r²SCAN+rVV10 gives orthorhombic SrTlAs in Pnma, No. 62 a volume of the unit cell of 353.0 Å³ and a number of formula units Z of 4.
r2SCAN gives RhAuSn3 in R3m a volume of the unit cell (hexagonal axes) of 331.1 Å³, a number of atoms in the cell of 15 and a volume per atom of 22.07 Å³.
r2SCAN gives cubic LiPt₂Ga in Fm3̄m, No. 225 a volume of the unit cell (16 atoms) of 216.0 Å³.
r2SCAN predicts that monoclinic ZnHgSSe in P2/m, No. 10 has a volume of the unit cell of 161.5 Å³ and a number of formula units Z of 2.
r2SCAN predicts that Ca3La(BO3)3 in Amm2 has a volume of the unit cell of 407.7 Å³ and a number of formula units Z of 2.
r2SCAN gives LiBS2 in I-42d a volume of the unit cell (Z = 4) of 235.5 Å³ and a volume per atom of 14.72 Å³.
r2SCAN gives monoclinic strontium metasilicate (SrSiO₃) in C2/c, No. 15 a volume of the unit cell of 552.4 Å³ and a number of atoms in the cell of 40.
GFN1-xTB (tight binding) gives cubic indium mononitride (InN) in F4̄3m, No. 216 a volume of the unit cell of 139.3 Å³, a number of formula units Z of 4 and a volume per atom of 17.41 Å³.
LAK gives cubic perovskite magnesium metastannate a volume of the unit cell (Z = 1) of 63.85 Å³.
r²SCAN+rVV10 gives AuRhGe2S6 in R-3m a volume of the unit cell (hexagonal axes, Z = 3) of 615.0 Å³.
BEEF-vdW gives tetragonal BaAg₂Ge₂ in I4/mmm, No. 139 a volume of the unit cell (Z = 2) of 242.2 Å³.
PBE gives monoclinic tungsten(IV) oxide (WO₂) in P2₁/c, No. 14 a volume of the unit cell (12 atoms) of 123.0 Å³ and a volume per atom of 10.25 Å³.
PBEsol gives cubic ZnMn₂Se₄ in Fd3̄m, No. 227 a volume of the unit cell of 1184 Å³ and a number of formula units Z of 8.
r2SCAN predicts that tetragonal NaCuFe₂S₄ in I4̄2m, No. 121 has a volume of the unit cell (Z = 2) of 321.0 Å³.
r2SCAN predicts that trigonal Ag₃InHfO₅ in P31m, No. 157 has a volume of the unit cell (60 atoms) of 892.8 Å³.
PET-OMAD-S (machine-learned potential) predicts that MoRe in Cmm2 has a volume of the unit cell (12 atoms) of 179.8 Å³.
r2SCAN gives MgTiH4 in P4/mmm a volume of the unit cell (6 atoms) of 47.88 Å³.
r²SCANh gives orthorhombic Eu₃Sb₄S₉ in Pnma, No. 62 a volume of the unit cell of 1585 Å³ and a number of formula units Z of 4.
MACE-MPA-0 (machine-learned potential) predicts that tetragonal ZrTiSe₄ in P4̄m2, No. 115 has a volume of the unit cell of 136.3 Å³ and a number of formula units Z of 1.
r2SCAN predicts that cubic Y₂PtAg in Fm3̄m, No. 225 has a volume of the unit cell (16 atoms) of 355.4 Å³.
rev-vdW-DF2 predicts that monoclinic Zr₄SnSe₁₀ in C2/m, No. 12 has a volume of the unit cell of 765.9 Å³ and a number of atoms in the cell of 30.
r2SCAN predicts that orthorhombic ordered Ge₀.₁₂₅Si₀.₈₇₅C in Pmm2, No. 25 has a volume of the unit cell of 168.3 Å³ and a number of atoms in the cell of 16.
r2SCAN predicts that tetragonal ScGeS in P4/nmm, No. 129 has a volume of the unit cell of 109.0 Å³ and a number of formula units Z of 2.
PBE+D3 gives wurtzite indium monophosphide in P6₃mc, No. 186 a volume of the unit cell of 103.0 Å³, a number of atoms in the cell of 4 and a volume per atom of 25.75 Å³.